Computed values

orthorhombic Ag1 Au1 Sr2 (Pmc21) by DFT (r2SCAN) -> volume 30 Å³ per atom